First-principles data

crystal & symmetry & case & theory & remark & result & experiment \\
\hline
tetragonal TiMg intermetallic & P4/nmm, no. 129 & - & r²SCAN & - & ρ 3.082 g/cm^3; average nearest-neighbor distance ⟨dNN⟩ 2.848 Å; a-axis length 2.883 Å; unit-cell parameter c 9.357 Å; average nearest-neighbor distance at the 12-coordinate Mg site 3.102 Å & - \\
non-crystalline Al0.89Y0.11O1.5 & - & - & r2SCAN+rVV10 & a learned potential made the glass & mass density 3.402 g/cm^3; Young's modulus 141.097 GPa; average coordination number of the cations 4.767; mean bond length ⟨d⟩ 1.881 Å; E_form -3.294 eV per atom & - \\
tetragonal thorium platinum germanide ThPt2Ge2 & P4/nmm, no. 129 & - & r²SCAN & - & ρ 13.4 g/cm^3 & - \\
amorphous Si70Ge30 oxide & - & - & r2SCAN+rVV10 & a learned potential made the glass; the cells have voids & mass density 2.72 g/cm^3 & - \\
non-crystalline Ge42Sb24Se23Te11 & - & - & r2SCAN+rVV10 & a learned potential made the glass & mass density 5.36 g/cm^3 & - \\
SrPtO3 & Pnma & - & r2SCAN+rVV10 & - & ρ 8.85 g/cm^3; decomposition energy (negative if stable) 60 meV/atom; E_coh per atom 5.01 eV per atom & - \\
monoclinic barium lanthanum sulfide Ba9La2S12 & C2/m, no. 12 & - & r2SCAN+rVV10 & - & ρ 4.23 g/cm^3; decomposition energy (negative if stable) 51 meV/atom; E_coh per atom 5.26 eV per atom & - \\
monoclinic TlGeCl3 & Pc, no. 7 & - & r2SCAN+rVV10 & - & ρ 4.49 g/cm^3; E_coh per atom 3.15 eV per atom & - \\
tetragonal NbAuAl2 intermetallic & P4/mmm, no. 123 & - & r²SCAN & - & ρ 8.74 g/cm^3; decomposition energy (negative if stable) 176 meV/atom; E_coh per atom 4.58 eV per atom; density of states at the Fermi level 0.34 per eV per atom & - \\
monoclinic bismuth cobalt iridium selenide Bi2CoIrSe2 & P21, no. 4 & - & r2SCAN+rVV10 & - & ρ 11.43 g/cm^3; decomposition energy (negative if stable) 49 meV/atom; E_coh per atom 4.09 eV per atom & - \\
monoclinic cobalt tin oxide CoSnO4 & P21/c, no. 14 & - & r2SCAN+U+rVV10 & - & ρ 6.53 g/cm^3; decomposition energy (negative if stable) 151 meV/atom & - \\
2H-tungsten diselenide & - & - & r2SCAN+rVV10 & - & ρ 9.00 g/cm^3; decomposition energy (negative if stable) 8 meV/atom; E_coh per atom 5.21 eV per atom & density 9 g/cm³ (hexagonal), cohesive energy 5.13 eV per atom (heats of formation) \\
non-crystalline SiBaAlOxNy (Si:Ba:Al = 73:17:10, O:N = 37:63) & - & - & r2SCAN+rVV10 & a learned potential made the glass & mass density 3.433 g/cm^3; Young's modulus 122.750 GPa; average coordination number of the cations 4.567; mean bond length ⟨d⟩ 2.060 Å; E_form -1.831 eV per atom & - \\
monoclinic zinc gallium oxide Zn2Ga2O5 & C2/m, no. 12 & - & r²SCAN & - & ρ 6.36 g/cm^3; decomposition energy (negative if stable) 87 meV/atom; E_coh per atom 4.38 eV per atom & - \\
rhombohedral scandium niobium oxide Sc6NbO12 & R-3, no. 148 & - & r²SCAN & - & ρ 4.24 g/cm^3 & - \\
YNiB & P213 & no spin & r²SCAN & - & ρ 6.06 g/cm^3; E_coh per atom 5.47 eV per atom; density of states at the Fermi level 0.324 per eV per atom & - \\
rhombohedral scandium vanadium oxide Sc3VO6 & R-3, no. 148 & - & r2SCAN+U & - & ρ 4.07 g/cm^3; decomposition energy (negative if stable) 3 meV/atom & - \\
cubic potassium metaantimonate (KSbO3) & Pm-3m, no. 221 & - & r2SCAN+rVV10 & - & ρ 5.62 g/cm^3; decomposition energy (negative if stable) 71 meV/atom; E_coh per atom 4.23 eV per atom & - \\
monoclinic Ag2InGaTe2Se2 & C2, no. 5 & - & r²SCAN & - & ρ 5.76 g/cm^3; decomposition energy (negative if stable) 24 meV/atom; E_coh per atom 3.00 eV per atom & - \\
β-NaFeO2-type magnesium silicon nitride & - & - & r²SCAN & - & ρ 3.16 g/cm^3; decomposition energy (negative if stable) -216 meV/atom; E_coh per atom 5.36 eV per atom & density 3140 kg/m³ (ceramic, 300 K) \\
rhombohedral titanium vanadium oxide TiV2O7 & R-3, no. 148 & - & r2SCAN+U & - & ρ 2.79 g/cm^3; decomposition energy (negative if stable) -17 meV/atom & - \\
Ta2Ni4Al5Ge & I4/mmm & - & r²SCAN & - & ρ 8.334 g/cm^3; average nearest-neighbor distance ⟨dNN⟩ 2.538 Å; a-axis length 4.000 Å; unit-cell parameter c 20.03 Å; average bond length from Al to its 4 closest atoms 2.489 Å; average bond length from Ge to its 4 closest atoms 2.471 Å & - \\
orthorhombic tricobalt boride (Co3B) & Pnma, no. 62 & - & r²SCAN & - & ρ 8.44 g/cm^3; E_coh per atom 5.17 eV per atom; density of states at the Fermi level 0.78 per eV per atom & density 8.13 g/cm³ (orthorhombic, theoretical density) \\
orthorhombic Ba4La(BO3)3Te & C2221, no. 20 & - & r2SCAN+rVV10 & - & ρ 5.35 g/cm^3; decomposition energy (negative if stable) 71 meV/atom; E_coh per atom 6.33 eV per atom & - \\